[a dielectric-dependent hybrid + spin-orbit coupling] SrHfO3/BaSnO3 heterostructure, strained to PbHfO3 (001): valence band step from BaSnO3 to SrHfO3 = 0.038 eV, calculated bandgap of SrHfO3 = 6.426 eV, calculated bandgap of BaSnO3 = 3.130 eV
[SevenNet-l3i5 (machine-learned potential)] ordered In0.4Al0.6P0.8Sb0.2 in R3m, No. 160: lowest optical-branch frequency at the BZ center (negative for an imaginary mode) = 44.97 1/cm
[GGA-PBEsol] Be9O6N2 in P6_3/mmc, No. 194: K_0 = 215 GPa
[r2SCAN+U] ZnMn3Nb2O9 in P3c1, No. 158: B/G = 2.85, longitudinal wave speed c_L = 6.45 km/s, S-wave velocity V_S = 3.15 km/s, Debye sound velocity v_D = 3.54 km/s, θ_D = 467 K, κ_L,min = 1.4 W/m-K
[r2SCAN+U] MgMnSi2O6 in C2/c, No. 15: shear modulus G = 52.3 GPa, modulus of elasticity in tension = 135 GPa, transverse contraction ratio = 0.29, crystallographic density D_x = 3.36 g cm⁻³, incompressibility K = 102 GPa, A^U = 0.48 [measured: MgMnSi2O6 (kanoite, P21/c): density 3.66 g/cm³]
[r2SCAN+rVV10] Ag2HgSnTeS3 in Cm, No. 8: crystallographic density D_x = 6.05 g cm⁻³, signed distance to the hull of all other phases (positive above) = 49 meV atom⁻¹, cohesive energy = 3.03 eV/atom
[r²SCAN] kesterite copper zinc germanium sulfide: lattice contribution to the thermal conductivity along a at 300 K (Boltzmann transport, r2SCAN functional) = 8.29 W/m-K, BTE-calculated b-direction phonon thermal conductivity κ_ph at 300 K in r2SCAN = 8.29 W/m-K, c-axis κ_lat at 300 K from first-principles Boltzmann transport (r²SCAN) = 8.15 W/m-K, thermal-conductivity-weighted median phonon mean free path at 300 K from r2SCAN BTE calculations = 155.0 nm, lattice contribution to the thermal conductivity at 300 K (directional average, single isotope per element, r2SCAN + BTE) = 8.32 W/m-K, four-phonon contribution to the total scattering rate of heat-carrying phonons at 300 K (BTE, r2SCAN) = 13.0 %
[r²SCAN] LiZnPdF6 in P42nm: site-projected magnetic moment of Pd = 0.62 μB
[r²SCAN] Sr2Zn4InAl3 in P-4m2: ΔE_f = -0.30 eV/atom
[r²SCAN] Ca2Ti3O8 in C2/m, No. 12: V/N = 12.3 Å³ per atom
[r2SCAN+rVV10] Ge2SiAs3 in C2/m, No. 12: m_e* = 0.41 mₑ
[r²SCAN] YGe2NbO8 in I-4m2, No. 119: K_0 = 199 GPa
[r²SCAN] BaRhZn2 in R3m, No. 160: density of states at the Fermi energy = 0.46 per eV per atom
[r2SCAN+rVV10] C18H13AuFP in P-1, No. 2: V/N = 10.5 Å³ per atom
[r²SCAN] Ba3Cu2O5 in Immm, No. 71: percent a-axis strain at 1% volumetric strain = 0.40, relative change in lattice constant b (%) for a volume expansion of 1% = 0.32, Δc/c (%) per 1% ΔV/V = 0.27
[GGA-PBEsol] Y2ZnAl in Amm2, No. 38, cadmium dopant on a zinc site, 1 out of 6: ΔE_sub = 0.07 eV
[HISS+SOC] BaAsF in Cmcm, No. 63, (001)-oriented surface, thickness t = 6.5 Å: calculated smallest valence-to-conduction band gap at the same k-point = 0.760 eV
[r2SCAN+rVV10] C20H18N4 in P-1, No. 2: CB effective mass m_e* at 4° from the a* direction = 2.2 mₑ, effective mass of electrons at an angle of 3° to the crystallographic b axis = 3.6 mₑ, electron effective mass at 4° from the c axis = 22 mₑ
[r2SCAN+rVV10] amorphous Al65Hf19Ti16 oxide (remark: a learned potential made the glass; this method failed its lab check; its conductivities tend to be low): Allen–Feldman κ at 100 K = 0.440 W/m-K, Allen–Feldman κ at 150 K = 0.694 W/m-K, Allen–Feldman κ at 200 K = 0.895 W/m-K, Allen–Feldman κ at 250 K = 1.05 W/m-K, Allen–Feldman κ at 400 K = 1.30 W/m-K, Allen–Feldman κ at 500 K = 1.38 W/m-K
[r²SCAN] Sc3As2Se in P6_3/mmc, No. 194, +1.5% axial strain in the [0001] direction: a-axis length = 3.854 Å, c-axis length = 19.43 Å, crystallographic density D_x = 4.832 g cm⁻³, mean nearest-neighbour (NN) spacing = 2.712 Å, shortest Se–neighbor distance in the first coordination shell = 2.848 Å, longest Se–neighbour distance in the first coordination sphere = 2.848 Å
[r²SCAN] Nb2Co4P3 in P-62m, No. 189: d(log moment)/d(log volume) = 0.91, incompressibility K = 244 GPa
[HSE] NaLi2AsS4 in I-42m, No. 121: calculated lowest direct bandgap = 3.03 eV, calculated band gap in the presence of spin-orbit coupling = 3.03 eV
[r2SCAN+rVV10] PtPSe4 in C2/m, No. 12: C_abs/V of a small sphere in water (400–700 nm) = 7.6 μm²/μm³, C_abs/V of a small sphere in water (700–1350 nm) = 3.1 μm²/μm³
[r2SCAN+U] K2NiF4-type SrLaCoO4 in I4mm, No. 107, temperature: 300 K: lattice thermal conductivity along the a axis = 7.7 W/m-K, phonon thermal conductivity along b = 7.7 W/m-K, lattice thermal conductivity along the c axis = 6.5 W/m-K